DFT results

- ZnRh2Hf (space group P4/mmm): PET-MAD-S 1.6 (machine-learned potential) cell volume V (4 atoms) 60.03 Å³
- SrMg4Sn2 (space group P42/mnm): r2SCAN+rVV10 cell volume V (Z = 2) 364.4 Å³
- YCa2C6 (space group C2/m): r2SCAN meta-GGA cell volume V 539.6 Å³, number of atoms in the cell 36
- GaScO3 (space group C2/m): GGA-PBEsol cell volume V 234.4 Å³, number of formula units Z 4
- Co5Fe3 (space group Fmmm): r2SCAN meta-GGA cell volume V (32 atoms) 361.3 Å³
- RbNaZn2Bi2 (space group P-3m1): r2SCAN meta-GGA cell volume V (6 atoms) 187.7 Å³, volume per atom 31.29 Å³
- GaAu3La3 (space group C2/m): r2SCAN meta-GGA cell volume V 729.1 Å³, number of atoms in the cell 28
- Ra2GaTaO6 (space group Fm-3m): r2SCAN meta-GGA cell volume V 546.4 Å³, number of formula units Z 4, volume per atom 13.66 Å³